Simulation summary

r2SCAN+U gives K2LiNpBr6 in P21/c a magnetic moment of 4.0 μB/formula unit.

r2SCAN+D4 predicts that SbSCl in P4/nmm has a magnetic moment of 0.00 μB per formula unit.

HSE03 predicts that FrOsF6 in R-3m (remark: other calculations of this phase find no net moment) has a total magnetic moment per formula unit of 3.00 μB.

r2SCAN+rVV10 gives MnTaTe in #216 a magnetic moment of 0.00 μB per formula unit.

r2SCAN meta-GGA gives SrCdBi<sub>2</sub> in #139 a total spin moment of 0.00 μB per formula unit.

HSEsol predicts that BaAu<sub>2</sub>S<sub>2</sub> in #141 has a magnetic moment per formula unit of 0.00 μB.

r2SCAN+rVV10 predicts that Rb<sub>2</sub>Cu<sub>3</sub>O<sub>4</sub> in #166 (remark: the magnetic order is undecided) has a magnetic moment of 3.00 μB/formula unit.

r2SCAN meta-GGA gives Zn<sub>2</sub>GaSi<sub>2</sub>As<sub>5</sub> in #5 a total spin moment of 0.00 μB per formula unit.

r2SCAN+rVV10 gives CsAgTe in #51 a total magnetic moment per formula unit of 0.00 μB.

r2SCAN meta-GGA gives Rb<sub>2</sub>PtH<sub>6</sub> in #225 a total magnetization of 0.00 μB per formula unit.

HSE06 hybrid DFT gives CoAg<sub>2</sub>Cu in #160 (remark: another spin order may be lower) a magnetic moment of 1.95 μB per formula unit.

r2SCAN+rVV10 predicts that SnBi3Sb6 in R3m has a total magnetic moment of 0.00 μB/formula unit.

HISS gives Np<sub>2</sub>Se<sub>5</sub> in #137 (remark: doubtful: the k-mesh, or the interpolation on it, may be too coarse) a magnetic moment per formula unit of 8.00 μB.

TASK gives AgFeI<sub>4</sub> in #82 (remark: not the ground state) a total magnetization of 5.00 μB per formula unit.

r2SCAN+rVV10 gives LiPtGe in #194 a total magnetic moment of 0.00 μB/formula unit.

r2SCAN+U gives BaMnVF7 in C2/c a total magnetic moment of 7.0 μB/formula unit.